Task: estimate the vdW-DF3-opt2 result for the TaTeS (001) surface (P2₁/m).
Answer: work function 5.4 eV

Q: What does r2SCAN give for the Nb₃Ru₅B₂ (110) surface (P4/mbm) (terminated by a half layer of Ru over B)?
A: The work function is 4.2 eV.

Task: estimate the PBEsol result for the (110) surface of Tc5Si3 (I4/mcm).
Answer: work function 4.8 eV

Q: What does HSE06 give for the Ru₄CoAl₅ (110) surface (P4/mmm) (4.2 Å thick layer)?
A: The work function is 4.7 eV.

Task: estimate the SG4 result for the SrAu₂ZnSn (100) surface (I4̄m2) (8.8 Å thick layer).
Answer: work function 3.7 eV

Task: estimate the r2SCAN result for the Nb₁₉Ge₅ (115̄) surface (P2/m).
Answer: work function 3.8 eV

Q: What does r2SCAN give for the (010) surface of Zr2Co2Pb (Cmmm)?
A: The work function is 4.4 eV.

Task: estimate the r2SCAN result for the (001) surface of Y11Sn10 (I4/mmm) (ending in half a plane of Sn over 4 Y).
Answer: work function 4.0 eV

Q: What does r2SCAN give for the (102) surface of ZrFe5Si3 (P4/mmm)?
A: The work function is 4.0 eV.

Q: What does r²SCAN+SOC give for the ZrTaIr₂ (110) surface (P4/mmm) (8.4 Å thick layer)?
A: The work function is 4.2 eV.

Task: estimate the r2SCAN result for the tetragonal GeP (100) surface (terminated by GeP over GeP).
Answer: work function 4.9 eV

Q: What does r2SCAN give for the YHf₄Ru₅ (110) surface (P4/mmm) (4.6 Å thick layer)?
A: The work function is 4.1 eV.

Task: estimate the r²SCAN+rVV10 result for the BaSb₃ (001) surface (C2/m) (terminated by Ba over Sb).
Answer: work function 2.8 eV

Q: What does r2SCAN give for the (110) surface of OsIrAl2 (Fm-3m)?
A: The work function is 5.0 eV.

Task: estimate the r2SCAN result for the UCo (110) surface (I2₁3) (terminated by U over UCo).
Answer: work function 3.4 eV

Q: What does r2SCAN give for a (101̄0)-oriented film of Sc₆Zr₂Ag (film thickness ~15 Å, plane indexed on the ordered lattice, Hf replacing the outermost Sc atoms)?
A: The work function is 3.8 eV.

Q: What does PBEsol give for a neutral Nb vacancy in a sheet of TaNbAgS4 (28-atom cell) (remark: doubtful)?
A: The work function is 5.9 eV.

Task: estimate the r2SCAN result for the rock-salt HfN (111) surface (terminated by N over Hf).
Answer: work function 6.1 eV
Measurements on HfN (Fm-3m) find a work function of 3.7 eV.

Q: What does LDA give for the (10-10) surface of Sc3Cu3SiGe2 (P-62m) (11.1 Å film) (remark: doubtful)?
A: The work function is 3.3 eV.

Q: What does r2SCAN give for the (10-10) surface of Ti2Mn3Ge (P63/mmc)?
A: The work function is 4.4 eV.

Q: What does r2SCAN give for the Ca₂MgPd₃ (0001) surface (R3̄m)?
A: The work function is 2.9 eV.

Task: estimate the r2SCAN result for the (0001) surface of FeCo3Ni3 (P63/m).
Answer: work function 5.0 eV

Task: estimate the PBEsol result for the Zr₂W₂C₃ (112̄0) surface (R3̄m) (4.7 Å thick layer).
Answer: work function 3.6 eV

Task: estimate the r²SCAN+SOC result for the BaAg₂Bi₂ (100) surface (P4/nmm) (7.4 Å thick layer).
Answer: work function 3.8 eV